Computed values

[PBEsol] orthorhombic CdHg2Se3 (F222): unit-cell volume (Z = 4) = 543.5 Å³
[r2SCAN+rVV10] cubic LiPd2Sn (Fm-3m): unit-cell volume = 246.5 Å³, number of atoms in the cell = 16
[r²SCAN] rhombohedral Cs2Zn3PuF12 (R-3m): volume of the unit cell (hexagonal axes) = 892.6 Å³, number of atoms in the cell = 54
[LDA] hexagonal Cs2Te (P6_3/mmc): cell volume = 257.6 Å³, number of atoms in the cell = 6